Calculated properties

## monoclinic Ag$_5$Al$_3$Mg$_2$ (C2/m)
r2SCAN results
energy of formation: -0.04 eV per atom

## In0.4375Ga0.5625As/In0.125Al0.875As0.625Sb0.375 on In0.82Al0.18As(001)
HSE06 + spin-orbit coupling results
electron barrier from the first layer into the second: 0.965 eV
hole barrier from the first layer into the second: 0.128 eV
calculated first layer's gap: 0.358 eV
calculated second layer's gap: 1.45 eV

## melt-quenched amorphous Sn$_{0.69}$In$_{0.24}$Al$_{0.07}$O$_{1.845}$
r2SCAN+rVV10 results
remark: a learned potential made the glass
electronic dielectric constant: 4.24
static dielectric constant: 14.1

## monoclinic Ag$_5$Al$_2$F$_{12}$ (C2/m)
r2SCAN results
highest phonon frequency: 750 cm-1
highest longitudinal phonon frequency at gamma: 750 cm-1
mean phonon frequency: 254 cm-1
Debye temperature of the mean phonon frequency: 487 K
widest phonon gap: 65 cm-1
zero point energy: 47.2 meV/atom

## PtAsP (P213), electrons
r2SCAN + spin-orbit coupling results
remark: The undoped crystal's own electrons and holes change the coefficient by 10 μV/K or more up to 10¹⁹ per cm³ at 900 K, and the second set's often at heavier doping and lower temperature too. Those values hang on the gap, and on giving electrons and holes the same relaxation time. r2SCAN usually makes a gap too narrow. HSE06 gives these bands a gap of 1.10 eV
Seebeck coefficient at 600 K (doping 1e+18 per cm³): -529 μV/K
Seebeck coefficient at 600 K (doping 1e+19 per cm³): -337 μV/K
Seebeck coefficient at 600 K (doping 1e+20 per cm³): -178 μV/K
Seebeck coefficient at 600 K (doping 1e+21 per cm³): -109 μV/K

## triclinic C$_{11}$H$_8$Cl$_2$CuN$_2$O (P-1)
r2SCAN+rVV10 results
energy above hull: 278 meV/atom
cohesive energy: 5.05 eV/atom
density: 1.93 g/cm³

## WO2F (P4/mmm)
r2SCAN results
density: 6.78 g/cm³
energy above competing phases: 115 meV/atom
cohesive energy: 5.97 eV/atom
states at Fermi level: 0.34 per eV per atom

## amorphous Zn76Sn18Ga6 oxide
r2SCAN+rVV10 results
remark: a learned potential made the glass
harmonic heat capacity (500 K): 0.530 J/(g K)
harmonic heat capacity (600 K): 0.545 J/(g K)

## rhombohedral La$_3$S$_6$Y (R-3), mobile electrons
r2SCAN + spin-orbit coupling results
Seebeck coefficient at 900 K (doping 1e+18 per cm³): -756 μV/K
Seebeck coefficient at 900 K (doping 1e+19 per cm³): -557 μV/K
Seebeck coefficient at 900 K (doping 1e+20 per cm³): -358 μV/K
Seebeck coefficient at 900 K (doping 1e+21 per cm³): -154 μV/K

## triclinic Bi$_2$O$_6$TiZn (P1)
r2SCAN+D4 results
density: 6.97 g/cm³

## trigonal AgBa$_6$P$_2$ (P-31m)
r2SCAN+rVV10 results
field gradient Vzz (Ba): 13.5 ×10²¹ V/m²
quadrupole coupling size (Ba): 76.9 MHz
highest NQR line (Ba): 39.9 MHz

## tetragonal Al$_2$As$_3$In$_2$Sb (P-4m2)
PET-OMat-S (machine-learned potential) results
energy of formation: -0.28 eV per atom